Calculated properties

At the r²SCAN level, InPaV2O8 (I-4) shows a Curie temperature of 36 K, a mean field temperature of 44 K, a Curie Weiss temperature of 43 K, a magnon bandwidth of 32 meV, a spin wave stiffness of 95 meV Å² and an exchange stiffness of 0.55 pJ/m. At the vdW-DF2 level, Na substituting for Ti in B11 TiAg (P4/nmm) (1 in 16) (remark: doubtful: it includes the strain energy of another functional's geometry) shows a substitution energy of 1.61 eV. According to r²SCAN, Au2Ag4Ba3 (C2/m) has a plasma frequency of 3.72 eV, a rms Fermi velocity of 7.00 ×10⁵ m/s, a resistivity times mean free path of 25.7 ×10⁻¹⁶ Ω m², a lowest plasma frequency of 2.96 eV, a highest plasma frequency of 4.08 eV and a resistivity times mean free path along best axis of 21.8 ×10⁻¹⁶ Ω m². According to r2SCAN+rVV10, ScMnLa2Se6 (P21/c) has an elastic constant (C11) of 76.8 GPa, an elastic constant (C12) of 50.4 GPa, an elastic constant (C13) of 49.0 GPa, an elastic constant (C22) of 111 GPa, an elastic constant (C23) of 49.0 GPa and an elastic constant (C33) of 117 GPa. According to HSE, Rb2TeBr2Cl4 (I4/m) has a calculated least direct gap of 3.25 eV, a calculated band gap with spin-orbit coupling of 2.75 eV and a calculated least direct gap with spin-orbit coupling of 3.14 eV. At the HSE level, Bi3O2S3 (C2/m) shows a calculated band gap of 0.89 eV. According to Meep, on r2SCAN with the gap of HSE06, NbZrGaO6 (I-4) (gap: HSE06, wavelength: 193, period: 100, width: 30, height: 150) has a wire-grid extinction ratio at 193 nm of 39.1 dB and a wire-grid transmittance at 193 nm of 25 %. According to HSE, MgNiCoF6 (P-31c) has a sizes of the largest moments within atomic spheres (Co) of 2.65 μB and a sizes of the largest moments within atomic spheres (Ni) of 1.78 μB. At the r2SCAN+rVV10 level, CoSeI (Pmmn) shows a mean interband ε2 from 800 to 2500 nm of 8.8. According to r2SCAN+rVV10, amorphous Si oxynitride with 95% N (remark: a learned potential made the glass; this method failed its lab check; its conductivities tend to be low) has a Allen-Feldman thermal conductivity (100 K) of 0.516 W/(m K), a Allen-Feldman thermal conductivity (150 K) of 0.860 W/(m K), a Allen-Feldman thermal conductivity (200 K) of 1.13 W/(m K), a Allen-Feldman thermal conductivity (250 K) of 1.34 W/(m K), a Allen-Feldman thermal conductivity (400 K) of 1.70 W/(m K) and a Allen-Feldman thermal conductivity (500 K) of 1.83 W/(m K). At the r²SCAN level, Ti4TaGe5 (P4/mmm) (remark: doubtful) shows a refractive index at 193 nm of 1.594. According to r2SCAN+rVV10, C5H5CuIN3O2 (P21/c) has a formation energy of -0.13 eV per atom.